First-principles data

We ran r2SCAN shifted to the HSE06 gap on Ag2SO4 [Fd-3m] and found that its refractive index at long wavelengths is 1.89, its electronic permittivity is 3.58, its refractive index at 589 nm is 1.93, its Abbe number is 35, its onset of direct absorption at 1 per μm is 4.10 eV and its computed onset above band gap is 1.26 eV. As measured, Ag2SO4 (Fddd) has a refractive index of 1.758.

We ran r2SCAN+rVV10 shifted to the HSE06 gap on Ca<sub>2</sub>PbSnTe<sub>4</sub> [I4/mmm] and found that its refractive index at long wavelengths is 4.05, its electronic permittivity is 16.4, its refractive index at 589 nm is 4.78, its birefringence at long wavelengths is 0.242, its birefringence at 589 nm is 0.613 and its onset of direct absorption at 1 per μm is 0.87 eV.

When Rb<sub>2</sub>NaTlCl<sub>6</sub> [P2<sub>1</sub>/c] is calculated with r2SCAN+rVV10 shifted to the HSE06 gap, the refractive index at long wavelengths is 1.75, the electronic permittivity is 3.05, the refractive index at 589 nm is 1.79, the birefringence at long wavelengths is 0.002, the birefringence at 589 nm is 0.002 and the Abbe number is 21.

We ran r2SCAN shifted to the HSE06 gap+SOC on Tl3At2Br [Immm] and found that its refractive index at long wavelengths is 2.71, its electronic permittivity is 7.36, its refractive index at 589 nm is 3.34, its birefringence at long wavelengths is 0.030, its birefringence at 589 nm is 0.122 and its onset of direct absorption at 1 per μm is 1.66 eV.